Simulation summary

CsNa₂Au₃Sb₂ (space group R-3m) was studied in DFT-PBEsol, where its unit cell volume (hexagonal axes) equals 657.7 Å³, its number of formula units Z equals 3 and its volume per atom equals 27.40 Å³.
Hf₂NbIrO₈ (space group Cmm2) was studied in PET-MAD-S 1.6 (machine-learned potential), where its unit cell volume equals 286.5 Å³, its number of atoms in the cell equals 24 and its volume per atom equals 11.94 Å³.
MgCdZn₄S₆ (space group R3m) was studied in PET-OMat-S (machine-learned potential), where its volume of the unit cell (hexagonal axes, Z = 3) equals 778.4 Å³.
Within DFT-r2SCAN, HoAs (space group Fm-3m) (remark: not the ground state) is found to have a unit cell volume (8 atoms) of 194.2 Å³ and a volume per atom of 24.28 Å³.
Within r²SCAN+U, Ba₂MoReO₆ (space group Fm-3m) is found to have a unit cell volume of 541.6 Å³ and a number of atoms in the cell of 40.
Within DFT-r2SCAN, chalcopyrite zinc silicon diarsenide (space group I-42d) is found to have a volume of the unit cell (16 atoms) of 343.2 Å³ and a volume per atom of 21.45 Å³.
NaKCl₂ (space group R-3m) was studied in PET-OMat-S (machine-learned potential), where its unit cell volume (hexagonal axes) equals 330.6 Å³ and its number of atoms in the cell equals 12.
Within RPBE, RuIr₃Ni₂ (space group P3m1) is found to have a unit cell volume (Z = 1) of 81.69 Å³.
Cu2IrZn (space group P4/mmm) was studied in DFT-PBEsol, where its cell volume V equals 49.84 Å³ and its number of atoms in the cell equals 4.
Within DFT-r2SCAN, Mg₃BeSTe₃ (space group R3m) is found to have a unit cell volume (hexagonal axes) of 668.1 Å³ and a number of atoms in the cell of 24.
Zn₂GaAl₈ (space group C2/m) was studied in DFT-r2SCAN, where its volume of the conventional unit cell (Z = 2) equals 347.4 Å³.
Within DFT-PBEsol, B2 cobalt monoaluminide (space group Pm-3m) is found to have a unit cell volume (2 atoms) of 22.50 Å³.
Within PET-OMat-S+D3(BJ) (machine-learned potential), tellurium(IV) oxide (space group Fdd2) (remark: doubtful: it relaxed to a cell whose proportions differ from the given one's by over 8%) is found to have a unit-cell volume (Z = 8) of 370.7 Å³ and a volume per atom of 15.45 Å³.
HfTa₅Mo₄ (space group P4/mmm) was studied in r²SCAN+rVV10, where its cell volume equals 171.6 Å³ and its number of atoms in the cell equals 10.
LiAgPbF₆ (space group P312) was studied in AM05, where its cell volume (Z = 1) equals 132.3 Å³.
Within AM05, HfWSi₂C₄ (space group P3m1) is found to have a conventional cell volume of 96.94 Å³ and a number of formula units Z of 1.
Within r²SCANh, LuInTeO₆ (space group P321) is found to have a cell volume V of 341.6 Å³, a number of formula units Z of 3 and a volume per atom of 12.65 Å³.
Sn2SeTe (space group Pmc21) was studied in DFT-PBEsol, where its cell volume (8 atoms) equals 229.5 Å³.
Within SevenNet-0 (machine-learned potential), antiperovskite MgCNi₃ is found to have a unit cell volume of 55.36 Å³, a number of formula units Z of 1 and a volume per atom of 11.07 Å³.
Within DFT-PBEsol, Pd2AgSn6 (space group C2/m) is found to have a unit cell volume (18 atoms) of 399.0 Å³.
In₂Al₄NAs₅ (space group P3m1) was studied in GFN1-xTB (tight binding), where its volume of the conventional unit cell equals 253.8 Å³ and its number of formula units Z equals 1.
Within GFN1-xTB (tight binding), SnGe₅Si₂ (space group Amm2) is found to have a unit cell volume (16 atoms) of 393.8 Å³.
Within DFT-PBEsol, SrCaRu₄P₄ (space group Cmmm) is found to have a unit cell volume (20 atoms) of 330.4 Å³ and a volume per atom of 16.52 Å³.
Within PBE+U, Rb₄MnPd₃F₁₂ (space group Cmmm) is found to have a unit-cell volume (40 atoms) of 651.6 Å³.
Sc₅Ta₂B₁₂ (space group R-3m) was studied in DFT-r2SCAN, where its cell volume (hexagonal axes, Z = 3) equals 592.8 Å³.
Within PET-OMat-S (machine-learned potential), Pb3SeTe2 (space group Cmmm) is found to have a unit cell volume (12 atoms) of 367.1 Å³.
MgZnSeTe (space group R3m) was studied in DFT-HSE06, where its unit cell volume (hexagonal axes) equals 335.3 Å³, its number of formula units Z equals 3 and its volume per atom equals 27.94 Å³.
Within r²SCAN+rVV10, Y6GaSe4 (space group Cmcm) is found to have a unit-cell volume of 1093 Å³ and a number of atoms in the cell of 44.
Within DFT-r2SCAN, PtCdSeTe (space group P4/mmm) is found to have a unit-cell volume (Z = 1) of 88.99 Å³.
KY2CuTe4 (space group Cmcm) was studied in DFT-r2SCAN, where its conventional cell volume (32 atoms) equals 1007 Å³ and its volume per atom equals 31.47 Å³.
germanium was studied in DFT (LDA), where its volume of the unit cell (8 atoms) equals 174.8 Å³.
Cd₄ZnHgS₆ (space group P1) was studied in SevenNet-0+D3(BJ) (machine-learned potential), where its volume of the conventional unit cell equals 292.5 Å³, its number of formula units Z equals 1 and its volume per atom equals 24.37 Å³.